crystal, symmetry, functional, remark, result
CuVO4, Imma, r²SCAN+U+rVV10, -, volume of the conventional unit cell (Z = 4) 255.1 Å³
Er4 Sb3 Te1, Pmmm, r²SCAN+D4, -, unit-cell volume (Z = 1) 227.4 Å³
Sn2C9Si, P3m1, PBEsol, -, volume of the conventional unit cell (Z = 1) 114.4 Å³
ordered In0.5Al1.5O3, R3, MACE-MPA-0 (machine-learned potential), -, "unit cell volume (hexagonal axes, 30 atoms) 291.0 Å³"
Au1 Cd1 Na1 S2 Se2 Si1, P1, r2SCAN, -, unit cell volume (Z = 1) 196.0 Å³; volume per atom 24.51 Å³
Al2 Mo1 Ni1, Fm-3m, LDA, -, conventional cell volume (Z = 4) 208.1 Å³; volume per atom 13.01 Å³
Co3 Ge2 Ni1 Si2, Pm, PBE, -, cell volume 101.5 Å³; number of atoms in the cell 8
Cs1 H1 N2 Si1, Cmcm, r²SCAN+rVV10, -, unit-cell volume (60 atoms) 975.6 Å³
Ga1 Li1 Pt1 Zr1, F-43m, SCAN+rVV10, -, unit-cell volume 244.8 Å³; number of atoms in the cell 16
B13 H11 Mg1, C2/m, r2SCAN, -, conventional cell volume 1231 Å³; number of formula units Z 4
Ag1 Al2 Cu1, P2/m, r2SCAN, -, cell volume (Z = 1) 59.58 Å³; volume per atom 14.89 Å³
Ba2 N1 Nb2 O5, P4/mmm, PBEsol, -, cell volume V 135.6 Å³; number of atoms in the cell 10
C26H26Br2N2Te3, P-1, rVV10, -, unit-cell volume 1324 Å³; number of atoms in the cell 118
BaPd2Zn2, Fmmm, HISS, -, conventional cell volume (20 atoms) 429.7 Å³
4H-BaSrMn2O6, -, SevenNet-l3i5 (machine-learned potential), not the ground state, conventional cell volume 258.9 Å³; number of formula units Z 2
Sr4ZrSn3O12, P4/m, PBE, -, volume of the conventional unit cell 276.4 Å³; number of formula units Z 1; volume per atom 13.82 Å³
Li2 S3 Si1, Cmc21, HSE06, -, unit cell volume (Z = 4) 468.9 Å³; volume per atom 19.54 Å³
Cu1 P1 Pt1 Se2, Cmc21, PBEsol, -, unit cell volume 362.9 Å³; number of atoms in the cell 20
CaSiN2, Cc, r²SCAN+rVV10, -, unit cell volume (48 atoms) 580.3 Å³
Bi1 In1 S3, Cmc21, MACE-MPA-0+D3(BJ) (machine-learned potential), -, cell volume V (Z = 4) 494.8 Å³
Hf1 Na1 S2, R-3m, OFR2, -, "unit cell volume (hexagonal axes, Z = 3) 225.5 Å³"
Co3ZnSi5, P3m1, PBE, -, cell volume V 119.1 Å³; number of atoms in the cell 9; volume per atom 13.23 Å³
Ba2Cu2Te2Se, C2/m, PET-OMat-S (machine-learned potential), -, volume of the conventional unit cell (14 atoms) 471.9 Å³
Ga1 Ti1, Cmcm, r2SCAN, -, cell volume 130.6 Å³; number of formula units Z 4